First-principles data

crystal  symmetry  case  method  lattice constant a [Å]  lattice constant b [Å]  lattice constant c [Å]
W2RuCuAl4 intermetallic  Pmm2  zinc substitutional on aluminum (next to 6 Al, 2 Cu and 4 W), substituted fraction x = 1/16  DFT (r2SCAN)  2.942  4.345  8.914